| Compound | Symmetry | Theory | Remark | Magnetic moment [μB per formula unit] |
|---|---|---|---|---|
| Mn₂Fe₂Ni₃ intermetallic | No. 160 | GGA-PBEsol | another spin order may be lower | 3.66 |